Task: estimate the r2SCAN meta-GGA result for MoNiPd4 in P2/m.
Answer: mean Mo Bader volume 13.7 Å3, mean Ni Bader volume 11.6 Å3 and mean Pd Bader volume 15.0 Å3

Q: What does r2SCAN+rVV10 with HSE06 band edges give for carbon incorporated on the arsenic sublattice in Ba2CaAl2As4 in C2/m (most favourable growth environment for this defect, position 4i, (x, y, z) = (0.21, 0, 0.18))?
A: The formation energy for EF in the middle of the band gap is 2.10 eV.

Task: estimate the DFT-LDA result for Pt4Ga3Ge4 in P6_3mc.
Answer: formation energy -0.48 eV atom⁻¹

Task: estimate the r2SCAN meta-GGA result for TaCo in C2.
Answer: density 14.15 g/cm3, decomposition energy (negative if stable) 118 meV/atom and cohesion energy 6.43 eV atom⁻¹

Task: estimate the HSE06 hybrid DFT result for Ca2LaSe3 in Immm (remark: without LO-TO splitting).
Answer: highest-frequency Γ mode without LO–TO splitting 196 cm^-1

Q: What does r2SCAN meta-GGA give for cadmium incorporated on the indium sublattice in ordered ZrIn0.5Al0.5 in I-4m2 (dopant: Cd, 20%)?
A: The lattice constant a is 4.168 Å, the unit-cell parameter c is 9.674 Å, the doped-site bond distance d_avg, averaged over the 12 nearest neighbours is 3.107 Å and the ΔV_atom/V_atom is -0.427 %.

Task: estimate the HSE06 hybrid DFT result for GeSi6C in P3m1.
Answer: volume per atom 17.8 Å3/atom

Q: What does r2SCAN meta-GGA give for ZnIn2SnAs4 in I-42m?
A: The density is 5.51 g/cm3, the decomposition energy (negative if stable) is 7 meV/atom and the cohesion energy is 2.95 eV atom⁻¹.

Q: What does r2SCAN shifted to the HSE06 gap give for Cs3Ag2PdF9 in P-3m1?
A: The ordinary refractive index at 589 nm is 0.69 and the refractive index at 589 nm for light polarized along c is 0.52.

Q: What does r2SCAN+rVV10 give for trigonal TiTe2(0001)/cubic Au(111)?
A: The interfacial work of separation is 0.890 J/m², the shortest interatomic distance across the interface is 2.76 Å and the work function of TiTe2 minus that of Au is -0.239 eV.

Task: estimate the DFT (PBEsol) result for Y3Ir3Sn in Cmcm.
Answer: ΘD (elastic) 218.9 K

Task: estimate the r2SCAN meta-GGA result for PtAuAl4 in P4/mmm.
Answer: real part of the dielectric function at 633 nm -13 and dielectric loss factor ε″ at 633 nm wavelength 3.3

Q: What does r2SCAN meta-GGA give for iron tetraboride (FeB4) in Immm?
A: The formation energy is -0.07 eV atom⁻¹.

Q: What does r2SCAN+rVV10 give for K2Au2PaTe4 in C2/m?
A: The m*h,b is 40 mₑ and the m*h (16° off [101]) is 41 mₑ.

Q: What does r2SCAN meta-GGA give for Ca5Ga2As6 in Pbam?
A: The bulk modulus B0 is 54 GPa.

Task: estimate the r2SCAN meta-GGA result for MnNpSe3 in Cmcm.
Answer: cohesion energy 4.38 eV atom⁻¹, density 7.64 g/cm3 and heat of formation with spin-orbit effects included -1.331 eV atom⁻¹